DFT results

CaPtO3 [P6322] | hybrid DFT (HSE06) | cell volume V: 137.6 Å³ | number of atoms in the cell: 10
SrYAuSe₃ [Cmcm, No. 63] | PET-OMAD-S (machine-learned potential) | volume of the conventional unit cell (24 atoms): 586.2 Å³
In₃Ga₂As₅ [R3m, No. 160] | r2SCAN+rVV10 | unit cell volume (hexagonal axes): 777.0 Å³ | number of formula units Z: 3
PdPtTe₂ [R3m, No. 160] | PET-MAD-S 1.6 (machine-learned potential) | cell volume V (hexagonal axes, Z = 3): 283.6 Å³
calcium selenogallate [P-42m, No. 111] | DFT (r2SCAN) | unit-cell volume (Z = 1): 202.7 Å³
Mn₂InO₅ [Pbam, No. 55] | r2SCAN+U | cell volume: 343.7 Å³ | number of formula units Z: 4 | volume per atom: 10.74 Å³
tetragonal copper(I) tetraiodomercurate(II) | GFN1-xTB (tight binding) | cell volume: 468.6 Å³ | number of atoms in the cell: 14
V3Au2 [I4/mmm] | DFT-PBEsol | volume of the unit cell (10 atoms): 145.2 Å³
PtFe₅ [P-3m1, No. 164] | MACE-MPA-0 (machine-learned potential) | volume of the unit cell: 76.93 Å³ | number of atoms in the cell: 6
Si₇C [I-42m, No. 121] | DFT-PBE | cell volume: 278.2 Å³ | number of atoms in the cell: 16
ErPdGa2 [Cmcm] | DFT (r2SCAN) | cell volume V: 286.9 Å³ | number of formula units Z: 4
MgCuBi [P4/nmm, No. 129] | PBE+D4 (remark: doubtful: the cell isn't fully relaxed) | unit cell volume: 128.6 Å³ | number of formula units Z: 2
fluorite thorium dioxide | DFT (r2SCAN) | unit cell volume (12 atoms): 175.9 Å³
Hf₂Zr₂N₃ [C2/m, No. 12] | DFT (r2SCAN) | volume of the conventional unit cell: 189.6 Å³ | number of formula units Z: 2 | volume per atom: 13.54 Å³
murdochite-type Ni6MnO8 [Fm-3m] | DFT-PBEsol | cell volume V (Z = 4): 550.8 Å³
Bi₃O₂S₂I [P4mm, No. 99] | r2SCAN+D4 | unit-cell volume: 186.3 Å³ | number of atoms in the cell: 8
tetrairon nitride [Pm-3m, No. 221] | PET-OMat-S (machine-learned potential) | unit-cell volume (Z = 1): 54.10 Å³ | volume per atom: 10.82 Å³
CaSn2S3 [I4/mmm] | DFT-PBEsol | volume of the conventional unit cell: 280.6 Å³ | number of atoms in the cell: 12
Ta₄Mo [C2/m, No. 12] | optB86b-vdW | unit cell volume: 174.1 Å³ | number of atoms in the cell: 10 | volume per atom: 17.41 Å³
HgZn₄S₃Te₂ [R3m, No. 160] | SevenNet-l3i5 (machine-learned potential) | cell volume V (hexagonal axes): 761.6 Å³ | number of formula units Z: 3 | volume per atom: 25.39 Å³
Zn8B12O25 [P-43m] | DFT-PBEsol | unit cell volume: 407.3 Å³ | number of formula units Z: 1 | volume per atom: 9.050 Å³
Ag2CdSiSe2Te2 [C2] | DFT (r2SCAN) | volume of the conventional unit cell: 455.0 Å³ | number of formula units Z: 2
Ni₄GaSn₂Sb [I4/mmm, No. 139] | HISS | unit cell volume: 266.8 Å³ | number of atoms in the cell: 16 | volume per atom: 16.67 Å³
TiV₅C₄ [P4/m, No. 83] | DFT (r2SCAN) | unit-cell volume: 94.56 Å³ | number of formula units Z: 1